- UTm6O12 (R-3, no. 148), O-site vacancy (V_O), site (0.03, 0.22, 0.4), multiplicity 18, Wyckoff letter f: r2SCAN with HSE06 band edges (remark: further charges may be stable; 4f levels left out) (+2/+1) defect level above the top of the valence band 2.25 eV, (+2/+1) defect level below the bottom of the conduction band 1.47 eV